Computed values

Crystal, Space group, Method, Average volume per atom [Å^3/atom]
monoclinic Ge3As2P, C2/m, r2SCAN, 24.4
tetragonal CoPdNi4, P4mm, r2SCAN+rVV10, 11.3